Computed values

crystal	space group	functional	remark	result
BaCuTeF	P4/nmm	HSE06+SOC	-	undoped a-axis Seebeck coefficient at 900 K -315 μV K⁻¹; Sc (undoped, 900 K) -1073 μV K⁻¹
rhombohedral Bi₂ZnPdO₆	R3	HSE06+SOC	-	thermopower S (undoped, T = 900 K) -724 μV K⁻¹
CuBSe2	C2/m	r²SCAN+SOC	The undoped crystal's own electrons and holes change the coefficient by 10 μV/K or more up to 10²¹ per cm³ at 300 K, up to 10²¹ at 600 K and up to 10²¹ at 900 K, and the second set's often at heavier doping and lower temperature too. Those values hang on the overlap, and on giving electrons and holes the same relaxation time. r2SCAN can close a real gap	thermopower S (undoped, T = 300 K) 12 μV K⁻¹; thermopower S (undoped, T = 600 K) 15 μV K⁻¹; thermopower S (undoped, T = 900 K) 13 μV K⁻¹
rhombohedral Ag₆SbAsS₆	R3	r²SCAN+SOC	-	thermopower S (undoped, T = 600 K) -101 μV K⁻¹; thermopower S (undoped, T = 900 K) -28 μV K⁻¹
monoclinic Sr₂IrTaO₆	C2/m	r²SCAN+SOC	-	thermopower S (undoped, T = 900 K) -790 μV K⁻¹
alpha-zirconium diiodide	-	r²SCAN+SOC	The undoped crystal's own electrons and holes change the coefficient by 10 μV/K or more up to 10¹⁸ per cm³ at 300 K, up to 10²⁰ at 600 K and up to 10²⁰ at 900 K, and the second set's often at heavier doping and lower temperature too. Those values, of which some even have their sign reversed, hang on the gap, and on giving electrons and holes the same relaxation time. r2SCAN usually makes a gap too narrow	thermopower S (undoped, T = 600 K) -36 μV K⁻¹; thermopower S (undoped, T = 900 K) -48 μV K⁻¹
stannite Cu2CdSiTe4	I-42m	r²SCAN+SOC	The undoped crystal's own electrons and holes change the coefficient by 10 μV/K or more up to 10¹⁸ per cm³ at 600 K and up to 10¹⁹ at 900 K, and the second set's often at heavier doping and lower temperature too. Those values hang on the gap, and on giving electrons and holes the same relaxation time. r2SCAN usually makes a gap too narrow. HSE06 gives these bands a gap of 1.10 eV	thermopower S (undoped, T = 300 K) -321 μV K⁻¹; thermopower S (undoped, T = 600 K) -191 μV K⁻¹; thermopower S (undoped, T = 900 K) -133 μV K⁻¹
hexagonal LaZnSn	P6₃/mmc	r²SCAN+SOC	The undoped crystal's own electrons and holes change the coefficient by 10 μV/K or more up to 10²⁰ per cm³ at 300 K, up to 10²¹ at 600 K and up to 10²¹ at 900 K, and the second set's often at heavier doping and lower temperature too. Those values, of which some even have their sign reversed, hang on the overlap, and on giving electrons and holes the same relaxation time. r2SCAN can close a real gap. HSE06 gives these bands no gap	undoped a-axis Seebeck coefficient at 300 K -23 μV K⁻¹; undoped a-axis Seebeck coefficient at 600 K -39 μV K⁻¹; undoped a-axis Seebeck coefficient at 900 K -45 μV K⁻¹; Sc (undoped, 300 K) -20 μV K⁻¹; Sc (undoped, 600 K) -34 μV K⁻¹; Sc (undoped, 900 K) -37 μV K⁻¹
tetragonal Sr₅Bi₃F	I4/mcm	r²SCAN+SOC	The undoped crystal's own electrons and holes change the coefficient by 10 μV/K or more up to 10¹⁸ per cm³ at 300 K, up to 10¹⁹ at 600 K and up to 10¹⁹ at 900 K, and the second set's often at heavier doping and lower temperature too. Those values hang on the gap, and on giving electrons and holes the same relaxation time. r2SCAN usually makes a gap too narrow. HSE06 gives these bands a gap of 0.01 eV	thermopower S (undoped, T = 300 K) -11 μV K⁻¹; thermopower S (undoped, T = 600 K) 12 μV K⁻¹; thermopower S (undoped, T = 900 K) 24 μV K⁻¹
Sr3SnSe4	P4/mmm	HSE06+SOC	-	undoped a-axis Seebeck coefficient at 600 K 25 μV K⁻¹; undoped a-axis Seebeck coefficient at 900 K 10 μV K⁻¹
orthorhombic Sr₂Cu₂O₅	Pbam	r²SCAN+SOC	The undoped crystal's own electrons and holes change the coefficient by 10 μV/K or more up to 10²¹ per cm³ at 300 K, up to 10²¹ at 600 K and up to 10²¹ at 900 K, and the second set's often at heavier doping and lower temperature too. Those values, of which some even have their sign reversed, hang on the overlap, and on giving electrons and holes the same relaxation time. r2SCAN can close a real gap	Sc (undoped, 300 K) -34 μV K⁻¹; Sc (undoped, 600 K) -47 μV K⁻¹; Sc (undoped, 900 K) -54 μV K⁻¹
RbNdTe2	R-3m	DFT-HSE06	-	thermopower S (undoped, T = 900 K) -157 μV K⁻¹
tetragonal NiRhAs	P4/nmm	r²SCAN+SOC	The undoped crystal's own electrons and holes change the coefficient by 10 μV/K or more up to 10²¹ per cm³ at 300 K, up to 10²¹ at 600 K and up to 10²¹ at 900 K, and the second set's often at heavier doping and lower temperature too. Those values, of which some even have their sign reversed, hang on the overlap, and on giving electrons and holes the same relaxation time. r2SCAN can close a real gap. HSE06 gives these bands no gap	undoped a-axis Seebeck coefficient at 300 K -5 μV K⁻¹; undoped a-axis Seebeck coefficient at 600 K -10 μV K⁻¹; undoped a-axis Seebeck coefficient at 900 K -14 μV K⁻¹; Sc (undoped, 300 K) -6 μV K⁻¹; Sc (undoped, 600 K) -12 μV K⁻¹; Sc (undoped, 900 K) -18 μV K⁻¹
trigonal Sn₃SeS₂	P-3m1	r²SCAN+SOC	The undoped crystal's own electrons and holes change the coefficient by 10 μV/K or more up to 10¹⁹ per cm³ at 300 K, up to 10²⁰ at 600 K and up to 10²⁰ at 900 K, and the second set's often at heavier doping and lower temperature too. Those values, of which some even have their sign reversed, hang on the gap, and on giving electrons and holes the same relaxation time. r2SCAN usually makes a gap too narrow. HSE06 gives these bands a gap of 0.16 eV	thermopower S (undoped, T = 600 K) -34 μV K⁻¹; thermopower S (undoped, T = 900 K) -17 μV K⁻¹
tetragonal Sr₄SnTe₅	I4/mmm	HSE06+SOC	-	undoped a-axis Seebeck coefficient at 600 K 14 μV K⁻¹; undoped a-axis Seebeck coefficient at 900 K -20 μV K⁻¹
CuAu-ordered GaAlAs2	P-4m2	HSE06+SOC	-	undoped a-axis Seebeck coefficient at 900 K -482 μV K⁻¹; Sc (undoped, 900 K) -392 μV K⁻¹
triclinic BaAu₂GeSeS₃	P1	HSE06+SOC	-	thermoelectric power of the undoped crystal along its lowest-resistivity direction at 900 K 131 μV K⁻¹; intrinsic S at T = 900 K along the principal axis with the second-largest σ -100 μV K⁻¹; thermoelectric power of the undoped crystal along its least conducting principal axis at 900 K -554 μV K⁻¹
hexagonal Ba₃CrN₃	P6₃/m	r²SCAN+SOC	The undoped crystal's own electrons and holes change the coefficient by 10 μV/K or more up to 10²⁰ per cm³ at 300 K, up to 10²¹ at 600 K and up to 10²¹ at 900 K, and the second set's often at heavier doping and lower temperature too. Those values, of which some even have their sign reversed, hang on the overlap, and on giving electrons and holes the same relaxation time. r2SCAN can close a real gap. HSE06 gives these bands no gap	undoped a-axis Seebeck coefficient at 300 K -24 μV K⁻¹; undoped a-axis Seebeck coefficient at 600 K -41 μV K⁻¹; undoped a-axis Seebeck coefficient at 900 K -44 μV K⁻¹; Sc (undoped, 300 K) -13 μV K⁻¹; Sc (undoped, 600 K) -20 μV K⁻¹; Sc (undoped, 900 K) -28 μV K⁻¹
SrSnS2	P21/c	HSE06+SOC	-	thermopower S (undoped, T = 900 K) -41 μV K⁻¹
trigonal Ge₂Sb₂Se₅	P-3m1	r²SCAN+SOC	The undoped crystal's own electrons and holes change the coefficient by 10 μV/K or more up to 10²⁰ per cm³ at 300 K, up to 10²⁰ at 600 K and up to 10²⁰ at 900 K, and the second set's often at heavier doping and lower temperature too. Those values, of which some even have their sign reversed, hang on the overlap, and on giving electrons and holes the same relaxation time. r2SCAN can close a real gap. HSE06 gives these bands no gap	undoped a-axis Seebeck coefficient at 300 K 18 μV K⁻¹; undoped a-axis Seebeck coefficient at 900 K -25 μV K⁻¹; Sc (undoped, 300 K) -58 μV K⁻¹; Sc (undoped, 600 K) -60 μV K⁻¹; Sc (undoped, 900 K) -42 μV K⁻¹
orthorhombic CuScHfS₄	Imma	r²SCAN+SOC	The undoped crystal's own electrons and holes change the coefficient by 10 μV/K or more up to 10¹⁸ per cm³ at 300 K, up to 10¹⁹ at 600 K and up to 10²⁰ at 900 K, and the second set's often at heavier doping and lower temperature too. Those values, of which some even have their sign reversed, hang on the gap, and on giving electrons and holes the same relaxation time. r2SCAN usually makes a gap too narrow. HSE06 gives these bands a gap of 0.89 eV	Sc (undoped, 300 K) -143 μV K⁻¹; Sc (undoped, 600 K) -39 μV K⁻¹; Sc (undoped, 900 K) -6 μV K⁻¹
rock-salt TiC	Fm-3m	r²SCAN+SOC	The undoped crystal's own electrons and holes change the coefficient by 10 μV/K or more up to 10²¹ per cm³ at 300 K, up to 10²¹ at 600 K and up to 10²¹ at 900 K, and the second set's often at heavier doping and lower temperature too. Those values, of which some even have their sign reversed, hang on the overlap, and on giving electrons and holes the same relaxation time. r2SCAN can close a real gap. HSE06 gives these bands no gap	thermopower S (undoped, T = 300 K) -5 μV K⁻¹; thermopower S (undoped, T = 600 K) -10 μV K⁻¹; thermopower S (undoped, T = 900 K) -12 μV K⁻¹
rhombohedral NaSmTe₂	R-3m	DFT-HSE06	-	undoped a-axis Seebeck coefficient at 900 K -199 μV K⁻¹; Sc (undoped, 900 K) -378 μV K⁻¹
monoclinic Ca₂HfZrN₄	P2/m	HSE06+SOC	-	thermopower S (undoped, T = 900 K) -287 μV K⁻¹
monoclinic BaAg₂GeSeS₃	Cm	HSE06+SOC	-	thermoelectric power of the undoped crystal along its lowest-resistivity direction at 900 K -321 μV K⁻¹; intrinsic S at T = 900 K along the principal axis with the second-largest σ -346 μV K⁻¹; thermoelectric power of the undoped crystal along its least conducting principal axis at 900 K -404 μV K⁻¹
orthorhombic CuS₂F	C222₁	r²SCAN+SOC	The undoped crystal's own electrons and holes change the coefficient by 10 μV/K or more up to 10²¹ per cm³ at 300 K, up to 10²¹ at 600 K and up to 10²¹ at 900 K, and the second set's often at heavier doping and lower temperature too. Those values, of which some even have their sign reversed, hang on the overlap, and on giving electrons and holes the same relaxation time. r2SCAN can close a real gap. HSE06 gives these bands no gap	thermopower S (undoped, T = 300 K) -4 μV K⁻¹; thermopower S (undoped, T = 600 K) -8 μV K⁻¹; thermopower S (undoped, T = 900 K) -12 μV K⁻¹
orthorhombic Sr₂ZnSbP	Cmc2₁	HSE06+SOC	-	Sc (undoped, 300 K) -315 μV K⁻¹; Sc (undoped, 600 K) -246 μV K⁻¹; Sc (undoped, 900 K) -213 μV K⁻¹
Ba2Sb2O2Se3	C2/m	HSE06+SOC	-	thermopower S (undoped, T = 900 K) -41 μV K⁻¹
Cu2CdSiTe2S2	Fmm2	HSE06+SOC	-	undoped a-axis Seebeck coefficient at 900 K -28 μV K⁻¹; Seebeck coefficient along b at zero doping and T = 600 K -823 μV K⁻¹; Seebeck coefficient along b at zero doping and T = 900 K -602 μV K⁻¹; Sc (undoped, 600 K) -919 μV K⁻¹; Sc (undoped, 900 K) -648 μV K⁻¹
trigonal MgBe₂P₂	P-3m1	r²SCAN+SOC	The undoped crystal's own electrons and holes change the coefficient by 10 μV/K or more up to 10¹⁸ per cm³ at 900 K, and the second set's often at heavier doping and lower temperature too. Those values hang on the gap, and on giving electrons and holes the same relaxation time. r2SCAN usually makes a gap too narrow. HSE06 gives these bands a gap of 1.26 eV	undoped a-axis Seebeck coefficient at 600 K -122 μV K⁻¹; undoped a-axis Seebeck coefficient at 900 K -63 μV K⁻¹; Sc (undoped, 600 K) -717 μV K⁻¹; Sc (undoped, 900 K) -517 μV K⁻¹
orthorhombic In₄SeS₅	Pmmn	HSE06+SOC	-	undoped a-axis Seebeck coefficient at 900 K -707 μV K⁻¹; Seebeck coefficient along b at zero doping and T = 900 K -445 μV K⁻¹; Sc (undoped, 900 K) -583 μV K⁻¹
Ba2ZnBiSb	Cmc21	HSE06+SOC	-	Sc (undoped, 300 K) -384 μV K⁻¹; Sc (undoped, 600 K) -201 μV K⁻¹; Sc (undoped, 900 K) -113 μV K⁻¹